Computed values

| Formula | Symmetry | Method | Result |
|---|---|---|---|
| cubic UPuNiPt | F4̄3m | DFT (r2SCAN) | uranium 6d density of states at the Fermi energy per eV per uranium atom 0.23; uranium 5f density of states at the Fermi energy per eV per uranium atom 1.04; plutonium 6d density of states at the Fermi energy per eV per plutonium atom 0.26; plutonium 5f density of states at the Fermi energy per eV per plutonium atom 1.43; nickel 3d density of states at the Fermi energy per eV per nickel atom 0.18; platinum 5d density of states at the Fermi energy per eV per platinum atom 0.13 |
| CaPd3Sn2 | P6/mmm | DFT (r2SCAN) | calcium 3d density of states at the Fermi energy per eV per calcium atom 0.45; palladium 4d density of states at the Fermi energy per eV per palladium atom 0.20; tin 5s density of states at the Fermi energy per eV per tin atom 0.071; tin 5p density of states at the Fermi energy per eV per tin atom 0.41 |
| NbFe2B4 | Immm | DFT (r2SCAN) | niobium 4d density of states at the Fermi energy per eV per niobium atom 0.36; iron 3d density of states at the Fermi energy per eV per iron atom 0.79; boron 2p density of states at the Fermi energy per eV per boron atom 0.060 |
| orthorhombic Sc₄PSe₃ | Cmmm | DFT (r2SCAN) | scandium 3d density of states at the Fermi energy per eV per scandium atom 0.84; phosphorus 3p density of states at the Fermi energy per eV per phosphorus atom 0.038; selenium 4p density of states at the Fermi energy per eV per selenium atom 0.060 |
| tetragonal Pd₉CuSb₂ | P4/mmm | DFT (r2SCAN) | palladium 4d density of states at the Fermi energy per eV per palladium atom 0.61; copper 3d density of states at the Fermi energy per eV per copper atom 0.24; antimony 5s density of states at the Fermi energy per eV per antimony atom 0.066; antimony 5p density of states at the Fermi energy per eV per antimony atom 0.22 |
| tetragonal WFe₂Ni₉ | P4/mmm | DFT (r2SCAN) | tungsten 5d density of states at the Fermi energy per eV per tungsten atom 0.69; iron 3d density of states at the Fermi energy per eV per iron atom 0.43; nickel 3d density of states at the Fermi energy per eV per nickel atom 0.42 |
| ZrTiSi2 | P21/m | DFT (r2SCAN) | zirconium 4d density of states at the Fermi energy per eV per zirconium atom 0.31; titanium 3d density of states at the Fermi energy per eV per titanium atom 0.49; silicon 3p density of states at the Fermi energy per eV per silicon atom 0.053 |
| rhombohedral SrRh₂IrGa₄ | R3̄m | DFT (r2SCAN) | strontium 4d density of states at the Fermi energy per eV per strontium atom 0.65; rhodium 4d density of states at the Fermi energy per eV per rhodium atom 0.55; iridium 5d density of states at the Fermi energy per eV per iridium atom 0.34; gallium 4s density of states at the Fermi energy per eV per gallium atom 0.027; gallium 4p density of states at the Fermi energy per eV per gallium atom 0.23 |
| orthorhombic YNiRh | Imma | DFT (r2SCAN) | yttrium 4d density of states at the Fermi energy per eV per yttrium atom 0.52; nickel 3d density of states at the Fermi energy per eV per nickel atom 1.04; rhodium 4d density of states at the Fermi energy per eV per rhodium atom 0.79 |
| monoclinic Zr₄C₂O | C2/m | DFT (r2SCAN) | zirconium 4d density of states at the Fermi energy per eV per zirconium atom 0.51; carbon 2p density of states at the Fermi energy per eV per carbon atom 0.070; oxygen 2p density of states at the Fermi energy per eV per oxygen atom 0.058 |
| monoclinic Ag₁₃In₅ | Pm | DFT (r2SCAN) | silver 4d density of states at the Fermi energy per eV per silver atom 0.040; indium 5s density of states at the Fermi energy per eV per indium atom 0.078; indium 5p density of states at the Fermi energy per eV per indium atom 0.40 |
| Y6IrSe5 | C2/m | DFT (r2SCAN) | yttrium 4d density of states at the Fermi energy per eV per yttrium atom 0.88; iridium 5d density of states at the Fermi energy per eV per iridium atom 0.19; selenium 4p density of states at the Fermi energy per eV per selenium atom 0.083 |